First-principles data

- Ta2VO6 in P42/mnm: DFT-PBEsol (remark: not the ground state) net moment m per formula unit 2.94 μB
- VAgBaF<sub>7</sub> in C2: DFT-r2SCAN (remark: another spin order may be lower) total magnetic moment 1.0 μB per formula unit
- MnLiAs in P4/nmm: DFT-r2SCAN (remark: other calculations of this phase find no net moment) magnetic moment 2.26 μB/formula unit
- 2H-VS<sub>2</sub>: r2SCAN+rVV10 net moment m per formula unit 0.00 μB
- AlAuZr in P-6m2: DFT-r2SCAN magnetic moment 0.00 μB per formula unit
- CrCa<sub>2</sub>O<sub>3</sub> in Immm: DFT-HSE06 total magnetization 0.00 μB per formula unit
- Heusler SnTiPd<sub>2</sub> in Fm-3m: r2SCANh total magnetic moment 0.00 μB/formula unit
- Re<sub>2</sub>BaO<sub>8</sub> in I4/m: DFT-r2SCAN net moment 0.00 μB/formula unit
- LiK<sub>2</sub>Te in R3m: r2SCAN+rVV10 magnetic moment 0.00 μB/formula unit
- Pd<sub>6</sub>La<sub>2</sub>Sb in C2/m: DFT-r2SCAN total magnetization 0.00 μB per formula unit
- MnAs in F-43m: DFT-r2SCAN magnetic moment per formula unit 4.0 μB
- NiFeGe in P-62m: DFT-HSE06 (remark: other calculations of this phase find no net moment) magnetic moment 2.90 μB per formula unit